Ag$_2$PdF$_4$(101) surface [I4/mmm, no. 139] (AgF$_2$-terminated, with Pd beneath) was studied in DFT-r2SCAN, where its surface energy σ equals 0.25 J m-2. Ti$_3$NbFe$_6$Sb$_4$(111) surface [Cmm2, no. 35] was studied in DFT-r2SCAN, where its surface energy σ equals 1.47 J m-2. Within DFT-HSE06, Sc$_3$CoIn$_3$Ge$_2$(10$\bar{1}$0) surface [P$\bar{6}$2m, no. 189] (18.2 Å film) (remark: doubtful: it includes the strain energy of another functional's geometry) is found to have a surface energy σ of 0.99 J m-2. Within DFT-r2SCAN, LaFe$_2$Si(11$\bar{2}$0) surface [R3m, no. 160] (5.9 Å film) (remark: doubtful: it includes the strain energy of another functional's geometry) is found to have a surface energy σ of 1.48 J m-2. The (02-21) surface of KAu3SnSi2Te6 [R3] was studied in r2SCAN+rVV10, where its surface energy σ equals 0.31 J m-2. Within DFT-r2SCAN, Nd1 Pr2 Si2(001) [P4/mbm] is found to have a surface energy σ of 1.13 J m-2. Tl$_2$SrTe$_2$(111) surface [P4/nmm, no. 129] was studied in r2SCAN+rVV10, where its surface energy σ equals 0.32 J m-2. Within r2SCAN+rVV10, Na$_{13}$Cd$_2$(111) surface [P$\bar{1}$, no. 2] is found to have a surface energy σ of 0.32 J m-2.